First-principles data

- C14H14Zr [Cc]: r²SCAN+rVV10 average Zr Bader charge 1.98 e, average C Bader charge -0.21 e, average H Bader charge 0.07 e
- CoNi5Ga2 [Pbam]: r2SCAN average Co Bader charge 0.11 e, average Ni Bader charge -0.19 e, average Ga Bader charge 0.42 e
- intermetallic CrFe8 [I4/mmm]: r2SCAN average Cr Bader charge 0.46 e, average Fe Bader charge -0.06 e
- intermetallic Mg3Bi [Pm-3m]: r2SCAN average Mg Bader charge 0.91 e, average Bi Bader charge -2.72 e
- intermetallic Cr2Ni6Pd [C2/m]: r2SCAN average Cr Bader charge 0.88 e, average Ni Bader charge -0.19 e, average Pd Bader charge -0.61 e
- Ba2CuAg [R3m]: r²SCAN+rVV10 average Ba Bader charge 0.78 e, average Cu Bader charge -0.66 e, average Ag Bader charge -0.91 e
- Pb2PtCl6 (lead platinum chloride) [P2_1/c]: r²SCAN+rVV10 average Pb Bader charge 1.37 e, average Pt Bader charge 0.60 e, average Cl Bader charge -0.56 e
- Sr2Zn3Al [Fmmm]: r2SCAN average Sr Bader charge 1.35 e, average Zn Bader charge -0.83 e, average Al Bader charge -0.20 e
- intermetallic Fe2IrPt [I4/mmm]: r2SCAN average Fe Bader charge 0.81 e, average Ir Bader charge -0.76 e, average Pt Bader charge -0.85 e
- TlBiSeS [R3m]: r²SCAN+rVV10 average Tl Bader charge 0.58 e, average Bi Bader charge 1.24 e, average Se Bader charge -0.84 e, average S Bader charge -0.98 e
- C16H12Br2N4Zn [P-1]: r²SCAN+rVV10 average Zn Bader charge 1.11 e, average C Bader charge 0.26 e, average N Bader charge -1.30 e, average H Bader charge 0.10 e, average Br Bader charge -0.63 e
- K2[B(OH)3](C2O4) [Pnma]: r²SCAN+rVV10 average K Bader charge 0.89 e, average H Bader charge 0.65 e, average B Bader charge 2.42 e, average C Bader charge 1.73 e, average O Bader charge -1.37 e
- Zr7Co2Pt2 [Imm2]: r2SCAN average Zr Bader charge 1.21 e, average Co Bader charge -2.11 e, average Pt Bader charge -2.13 e
- YPdSi3 (yttrium palladium silicide) [I4mm]: r2SCAN average Y Bader charge 1.76 e, average Pd Bader charge -1.41 e, average Si Bader charge -0.12 e
- Ac4Ti4O11 (actinium titanium oxide) [Pm]: r²SCAN+U average Ac Bader charge 2.14 e, average Ti Bader charge 1.79 e, average O Bader charge -1.43 e
- La3Al4Si4 (lanthanum aluminum silicide) [Immm]: r2SCAN average La Bader charge 1.33 e, average Al Bader charge 1.19 e, average Si Bader charge -2.18 e
- CsCe2NiS5 [Immm]: r2SCAN average Cs Bader charge 0.80 e, average Ce Bader charge 1.94 e, average Ni Bader charge 0.86 e, average S Bader charge -1.11 e
- AgBSe2 [P-1]: r²SCAN+rVV10 average Ag Bader charge 0.29 e, average B Bader charge 0.84 e, average Se Bader charge -0.56 e
- ReTcS4 (rhenium technetium sulfide) [P-1]: r²SCAN+rVV10 average Re Bader charge 1.18 e, average Tc Bader charge 1.01 e, average S Bader charge -0.55 e
- BaPdIn2Si [I4mm]: r2SCAN average Ba Bader charge 1.25 e, average Pd Bader charge -0.95 e, average In Bader charge 0.17 e, average Si Bader charge -0.64 e
- K2LaNb6Cl18 [R-3]: r2SCAN average K Bader charge 0.91 e, average La Bader charge 2.15 e, average Nb Bader charge 1.33 e, average Cl Bader charge -0.66 e
- ordered Rb0.5K1.5InI3 [C2/m]: r²SCAN+rVV10 average Rb Bader charge 0.81 e, average K Bader charge 0.82 e, average In Bader charge 0.64 e, average I Bader charge -0.76 e
- YRhAgAu [Pmmm]: r2SCAN average Y Bader charge 1.73 e, average Rh Bader charge -0.69 e, average Ag Bader charge -0.21 e, average Au Bader charge -0.83 e
- intermetallic Ni4CuZn7 [P-1]: r2SCAN average Ni Bader charge -0.25 e, average Cu Bader charge -0.16 e, average Zn Bader charge 0.17 e
- C12H15N3O [P-1]: r²SCAN+rVV10 average C Bader charge 0.23 e, average H Bader charge 0.10 e, average O Bader charge -1.27 e, average N Bader charge -1.01 e
- intermetallic Mg4Pt5In [P4/mmm]: r2SCAN average Mg Bader charge 1.62 e, average Pt Bader charge -1.47 e, average In Bader charge 0.86 e
- CaYCo4Ge4 (calcium yttrium cobalt germanide) [P4/mmm]: r2SCAN average Ca Bader charge 1.39 e, average Y Bader charge 1.73 e, average Co Bader charge -0.24 e, average Ge Bader charge -0.54 e
- intermetallic VNiPt [Pmmn]: r2SCAN average V Bader charge 1.17 e, average Ni Bader charge -0.39 e, average Pt Bader charge -0.79 e
- ScMgZn [P63/mmc]: r2SCAN average Sc Bader charge 1.34 e, average Mg Bader charge 1.36 e, average Zn Bader charge -2.70 e
- C2H9N4O5P [P-1]: r²SCAN+rVV10 average C Bader charge 1.93 e, average H Bader charge 0.55 e, average P Bader charge 3.87 e, average O Bader charge -1.47 e, average N Bader charge -1.33 e
- BaSr2MnSe4 [Cmcm]: r²SCAN+rVV10 average Ba Bader charge 1.49 e, average Sr Bader charge 1.49 e, average Mn Bader charge 1.04 e, average Se Bader charge -1.38 e
- intermetallic ThTl3 [Pm-3m]: r2SCAN average Th Bader charge 1.55 e, average Tl Bader charge -0.52 e